crystal & symmetry & theory & remark & result \\
\hline
Cu2HgI2Cl2 & P2 & r2SCAN+rVV10 & - & quadrupole coupling size (Cl) 16.2 MHz; highest NQR line (Cl) 8.23 MHz \\
Ba6AsP3 & R3 & r2SCAN+rVV10 & - & bulk modulus 29 GPa \\
FrAl2F7 & P2/m & HSE06 & - & computed band gap 8.7 eV \\
Sc6V26C27 & Pm-3m & r2SCAN & the magnetic order is undecided & largest atomic moment 0.19 μB; magnetisation 0.02 T; size of the spin polarisation at Fermi level 2 %; lead of parallel spins over the best other order -1 meV per magnetic atom \\